Zr3Pd2PtZn3 [#189] / DFT-r2SCAN / Zr 4d partial density of states at the Fermi level per eV per Zr atom 1.01 / Pd 4d partial density of states at the Fermi level per eV per Pd atom 0.14 / Pt 5d partial density of states at the Fermi level per eV per Pt atom 0.17 / Zn 3d partial density of states at the Fermi level per eV per Zn atom 0.010
Sc5CoNi2In2 [#127] / DFT-r2SCAN / Sc 3d partial density of states at the Fermi level per eV per Sc atom 0.69 / Co 3d partial density of states at the Fermi level per eV per Co atom 0.42 / Ni 3d partial density of states at the Fermi level per eV per Ni atom 0.18 / In 5s partial density of states at the Fermi level per eV per In atom 0.038 / In 5p partial density of states at the Fermi level per eV per In atom 0.32
Sc8C3S4F [#166] / DFT-r2SCAN / Sc 3d partial density of states at the Fermi level per eV per Sc atom 0.52 / C 2p partial density of states at the Fermi level per eV per C atom 0.067 / S 3p partial density of states at the Fermi level per eV per S atom 0.050 / F 2p partial density of states at the Fermi level per eV per F atom 0.030
Na3Mn2ZrSe6 [#12] / DFT-r2SCAN / Mn 3d partial density of states at the Fermi level per eV per Mn atom 0.35 / Zr 4d partial density of states at the Fermi level per eV per Zr atom 0.077 / Se 4p partial density of states at the Fermi level per eV per Se atom 0.36